Computed values

Crystal; Space group; Functional; r2SCAN Reuss-averaged bulk modulus at room temperature [GPa]
tetragonal Cu2BeGeSe4; No. 82; r²SCAN, Reuss's bound at 300 K; 68.9